DFT results

| crystal | symmetry | method | result |
|---|---|---|---|
| Au2MnZrSe4 | Fmm2 | PBEsol+SOC | magnetic moment 0.00 μB/formula unit |
| LiAl(N3)N | Pmn21 | r2SCAN+rVV10 | magnetic moment 0.00 μB per formula unit |